Calculated properties

| Crystal | Space group | Functional | Result |
|---|---|---|---|
| ScIrRhGa | F-43m, No. 216 | BEEF-vdW | volume of the unit cell (Z = 4) 246.3 Å³ |
| ScMg2Ni | I4/mmm, No. 139 | r²SCAN | cell volume 300.6 Å³; number of formula units Z 4; volume per atom 18.79 Å³ |
| MnP-type rhodium monogermanide | - | GGA-PBE | cell volume 124.3 Å³; number of atoms in the cell 8; volume per atom 15.54 Å³ |
| ilmenite silver metaantimonate | R-3, No. 148 | optB86b-vdW | volume of the unit cell (hexagonal axes) 418.8 Å³; number of formula units Z 6 |
| Pr2BeMnO6 | R-3, No. 148 | r²SCAN | unit cell volume (hexagonal axes) 313.5 Å³; number of atoms in the cell 30 |
| kesterite-type copper zinc tin selenide | - | PW91+U | volume of the conventional unit cell (16 atoms) 382.4 Å³; volume per atom 23.90 Å³ |
| Tm2In | Cmmm, No. 65 | r²SCAN | conventional cell volume (12 atoms) 323.0 Å³ |
| BaCuZn2 | Cmcm, No. 63 | vdW-DF-C09 | cell volume V (16 atoms) 338.5 Å³; volume per atom 21.16 Å³ |